{"compound": "CuVF4", "space_group": "P21/c", "method": "DFT (r2SCAN)", "magnetic moment [μB/formula unit]": 2.00}
{"compound": "Mn6AgAlC2", "space_group": "P4/mmm", "method": "DFT-PBEsol", "remark": "another spin order may be lower", "net moment [μB/formula unit]": 10.80}
{"compound": "GdCoPb5", "space_group": "P4/mmm, #123", "method": "DFT (r2SCAN)", "remark": "another spin order may be lower", "magnetic moment [μB per formula unit]": 8.37}
{"compound": "Co2Pd3Ni4", "space_group": "C2/m, #12", "method": "DFT (LDA)", "magnetic moment [μB/formula unit]": 7.33}
{"compound": "Sm2Pd5Cu5", "space_group": "Pmmm, #47", "method": "DFT (r2SCAN)", "remark": "4f moments left out", "magnetic moment per formula unit [μB]": 0.00}
{"compound": "CuTe2Br", "space_group": "P21/c, #14", "method": "HSE06+D3", "net magnetic moment [μB per formula unit]": 0.00}
{"compound": "WReSe3Te", "space_group": "P3m1, #156", "method": "rSCAN", "remark": "another spin order may be lower", "magnetic moment [μB per formula unit]": 0.89}
{"compound": "B2 TiNi", "method": "DFT (r2SCAN)", "magnetic moment [μB/formula unit]": 0.00}
{"compound": "MnSnF6", "space_group": "R-3, #148", "method": "BLYP", "remark": "not the ground state", "total spin moment [μB per formula unit]": 5.00}
{"compound": "NpRh2Ge2", "space_group": "I4/mmm", "method": "DFT (LDA)", "total spin moment [μB per formula unit]": 4.02}
{"compound": "BiGaO3", "space_group": "P4mm, #99", "method": "r²SCAN+rVV10", "magnetic moment per formula unit [μB]": 0.00}
{"compound": "LaIrAs", "space_group": "I41md", "method": "DFT (r2SCAN)", "total magnetic moment [μB/formula unit]": 0.00}
{"compound": "Mg8ZnN6", "space_group": "C222", "method": "hybrid DFT (HSE06)", "net magnetic moment [μB/formula unit]": 0.00}
{"compound": "La2Co4SiGeN2", "space_group": "Amm2, #38", "method": "HSEsol", "remark": "another spin order may be lower", "total spin moment [μB per formula unit]": 7.52}
{"compound": "PtZrO4", "space_group": "P21/c, #14", "method": "DFT (r2SCAN)", "magnetic moment [μB/formula unit]": 0.00}
{"compound": "SrAu4S3", "space_group": "P21/m, #11", "method": "r²SCAN+rVV10", "total spin moment per formula unit [μB]": 0.00}